{"compound": "Hf₂TiNi₃PdAs₄", "space_group": "Pm", "method": "DFT (r2SCAN)", "field gradient Vzz (Ti) [×10²¹ V/m²]": -1.68, "field gradient's asymmetry (Ti)": 0.71, "quadrupole coupling size (Ti) [MHz]": 10.1, "highest NQR line (Ti) [MHz]": 2.04}